Compound & Symmetry & System & Theory & Surface energy [J/m^2] \\
\hline
Cs3SbS4 & Pnma & (100) surface & r2SCAN+rVV10 & 0.31 \\
RhAs3 & Im-3 & (100) surface, ending in half a plane of As over As and Rh & r2SCAN meta-GGA & 1.25 \\
ordered CdSe0.2S0.8 & R3m, no. 160 & (11-23) facet & r2SCAN+rVV10 & 0.66 \\
Cu2Y & Imma, no. 74 & (011) facet, YCu-terminated, with Cu beneath & r2SCAN meta-GGA & 1.19 \\
Hf2InMo & Fm-3m, no. 225 & (111) facet & r2SCAN meta-GGA & 2.03 \\
GaRhSe3 & R3m, no. 160 & (11-20) facet & r2SCAN+rVV10 & 0.94 \\
Fe3Co3Si2 & R3m & (01-15) surface & r2SCAN meta-GGA & 2.58 \\
ordered Mg0.5Zn0.5S & Pna21, no. 33 & (320) facet & r2SCAN meta-GGA & 0.57 \\
Ag2CoF6Pd & P-1, no. 2 & (110) facet, t_film = 6.4 Å & r2SCAN meta-GGA & 0.67 \\
HfPd4Pt3 & Immm, no. 71 & (100) facet, t_film = 9.8 Å & DFT (PBEsol) & 2.18 \\
MoO5Zr & C2/c, no. 15 & (100) facet, O-terminated, with O and ZrMoO beneath & r2SCAN meta-GGA & 0.50 \\
B2Ta5W4 & P4/mbm, no. 127 & (101) facet & r2SCAN meta-GGA & 3.39 \\